{"compound": "Ni4TiSiO8", "space_group": "F-43m, cubic", "method": "RPBE", "remark": "another spin order may be lower", "magnetic moment [μB/formula unit]": 8.00}
{"compound": "HgInGaS4", "space_group": "I-4, tetragonal", "method": "r2SCAN meta-GGA", "total spin moment per formula unit [μB]": 0.00}
{"compound": "NbReSeTe3", "space_group": "P3m1, trigonal", "method": "vdW-DF-C09", "remark": "doubtful: a missing or small moment may come from starting with too little spin, or none", "magnetic moment per formula unit [μB]": 0.00}
{"compound": "Ca6MoO8", "space_group": "Fm-3m, cubic", "method": "r2SCAN meta-GGA", "remark": "the magnetic order is undecided", "total spin moment [μB per formula unit]": 0.00}